Computed values

We ran r²SCAN on monoclinic NaSi (#15) and found that its lattice thermal conductivity along the most conductive direction at 300 K (BTE, r2SCAN) is 0.94 W/m-K.
We ran r²SCAN on rhombohedral Sc8CN3 (#166) and found that its compression modulus is 102 GPa.